WZrSe3Te (space group P3m1) by rVV10 -> unit cell volume (Z = 1) 148.3 Å³, volume per atom 24.72 Å³
Ti2SrSnO6 (space group Amm2) by MACE-MPA-0 (machine-learned potential) -> unit cell volume 282.7 Å³, number of formula units Z 2
HfGeSiO6 (space group P2) by r2SCAN meta-GGA -> unit cell volume (Z = 1) 161.3 Å³
In2BaTe4 (space group Cccm) by r2SCAN+rVV10 -> unit cell volume 1061 Å³, number of atoms in the cell 28, volume per atom 37.89 Å³
BiNa2K (space group Fm-3m) by PBEsol+D3(BJ) -> unit cell volume 443.8 Å³, number of formula units Z 4
YCa2Ba (space group P4/mmm) by MACE-MPA-0 (machine-learned potential) (remark: doubtful: it relaxed to a cell whose proportions differ from the given one's by over 8%) -> unit cell volume 172.7 Å³, number of formula units Z 1
Cs2MnS2 (space group Ibam) by PET-OMat-S (machine-learned potential) -> unit cell volume 680.6 Å³, number of formula units Z 4
RuV2TiN2 (space group Imm2) by DFT (PBEsol) -> unit cell volume (12 atoms) 129.6 Å³
BiIn4Sb3 (space group I4mm) by DFT (PBEsol) (remark: doubtful: it relaxed to a cell whose proportions differ from the given one's by over 8%) -> unit cell volume 448.1 Å³, number of atoms in the cell 16, volume per atom 28.00 Å³
GaAcGe (space group I41md) by DFT (PBEsol) -> unit cell volume (Z = 4) 296.8 Å³
Zn2(HPO3)2·5H2O (space group P-1) by r2SCAN meta-GGA -> unit cell volume (54 atoms) 532.4 Å³, volume per atom 9.860 Å³
Hf2SiGeO8 (space group I-4m2) by SevenNet-0 (machine-learned potential) -> unit cell volume (24 atoms) 274.3 Å³, volume per atom 11.43 Å³
Ga3RuDy3 (space group C2/m) by r2SCAN meta-GGA -> unit cell volume (28 atoms) 607.3 Å³, volume per atom 21.69 Å³
PbIn2 (space group Fm-3m) by DFT (PBEsol) -> unit cell volume 376.7 Å³, number of formula units Z 4, volume per atom 31.39 Å³
orthorhombic Pb3O4 (space group Pbam) by r2SCAN+rVV10 -> unit cell volume 506.2 Å³, number of atoms in the cell 28
In15MnSb8P8 (space group C2) by r2SCAN+rVV10 -> unit cell volume (Z = 2) 1878 Å³
Co4Ge5 (space group P21/m) by r2SCAN meta-GGA -> unit cell volume 240.8 Å³, number of formula units Z 2, volume per atom 13.38 Å³
Mg3Sc (space group I-43m) by BEEF-vdW -> unit cell volume 752.6 Å³, number of atoms in the cell 32
Zr2Hf3S10 (space group P-3m1) by MACE-MPA-0+D3(BJ) (machine-learned potential) -> unit cell volume 326.9 Å³, number of formula units Z 1
Ni8Ge5Si3 (space group Pm) by SevenNet-0 (machine-learned potential) -> unit cell volume 209.3 Å³, number of formula units Z 1
NbSiC2 (space group R3m) by rSCAN -> unit cell volume (hexagonal axes, Z = 3) 146.9 Å³
Ti2SiGeO8 (space group I-4m2) by HSE06 hybrid DFT -> unit cell volume (24 atoms) 239.9 Å³
Ag4Co2NbTa (space group P-4m2) by DFT (PBEsol) -> unit cell volume (8 atoms) 119.4 Å³
Mn2FeCoO4 (space group I-4) by DFT (PBEsol) (remark: not the ground state) -> unit cell volume (16 atoms) 186.3 Å³, volume per atom 11.64 Å³
HfWTi2Si4 (space group Pm) by DFT (PBEsol) -> unit cell volume 119.0 Å³, number of atoms in the cell 8
Sn3Zn7 (space group C2/m) by r2SCAN meta-GGA (remark: doubtful: it relaxed to a cell whose proportions differ from the given one's by over 8%) -> unit cell volume (20 atoms) 388.4 Å³
NbTa3C4 (space group Pmmm) by PET-OMat-S (machine-learned potential) -> unit cell volume 90.25 Å³, number of formula units Z 1, volume per atom 11.28 Å³
Cd4SeS2Te (space group Pm) by WC -> unit cell volume 223.1 Å³, number of atoms in the cell 8, volume per atom 27.89 Å³
W5Nb3 (space group Im-3m) by HSE06 hybrid DFT -> unit cell volume 262.4 Å³, number of formula units Z 2
GaInN2 (space group P3m1) by DFT (PBEsol) -> unit cell volume 53.59 Å³, number of formula units Z 1
Ag2Sr2AsPO8 (space group Amm2) by MACE-MPA-0 (machine-learned potential) -> unit cell volume (28 atoms) 427.8 Å³
Zr2Pa (space group P6/mmm) by r2SCAN+rVV10 -> unit cell volume (3 atoms) 72.21 Å³